Simulation summary

## Sr$_{2}$InSbO$_{6}$ in P2$_{1}$/c
r2SCAN meta-GGA results
mass per unit volume: 6.30 g cm⁻³
formation energy ΔE$_{cp}$ relative to the most competing phases: -45 meV per atom
cohesive energy (E$_{coh}$): 4.98 eV atom⁻¹
measured: Sr2InSbO6 (cubic, Fm-3m): density = 6.34 g/cm³

## TbH2Br in R-3m, electrons
r2SCAN with spin–orbit coupling results
peak thermoelectric power factor per relaxation time at 300 K: 28 ×10¹⁰ W/(m K² s)
peak thermoelectric power factor per relaxation time at 600 K: 61 ×10¹⁰ W/(m K² s)
peak thermoelectric power factor per relaxation time at 900 K: 83 ×10¹⁰ W/(m K² s)